crystal & functional & remark & minimum thermal conductivity at room temperature (Cahill-Pohl model) [W/m·K] & Cahill-Pohl minimum thermal conductivity at high temperature [W/m·K] & v$_L$ [km/s] & shear wave velocity [km/s] \\
\hline
amorphous Si74H26 at 1.986 g/cm³ & r2SCAN+rVV10 & a learned potential made the glass & 1.0 & 1.2 & 6.65 & 3.86 \\
melt-quenched amorphous ZnO–Ga$_2$O$_3$ (67.5 mol% ZnO, 32.5 mol% Ga$_2$O$_3$) & r2SCAN+rVV10 & a learned potential made the glass & 0.95 & 1.1 & 5.04 & 2.56 \\
melt-quenched amorphous Sb$_{30}$Te$_{38}$Se$_{32}$ (at.%) & r2SCAN+rVV10 & a learned potential made the glass; its conductivities tend to be high & 0.24 & 0.24 & 2.20 & 1.17 \\
melt-quenched amorphous Hf$_{0.76}$Si$_{0.17}$Al$_{0.07}$O$_{0.79}$N$_{0.79}$ & r2SCAN+rVV10 & a learned potential made the glass & 0.98 & 1.1 & 5.16 & 2.74 \\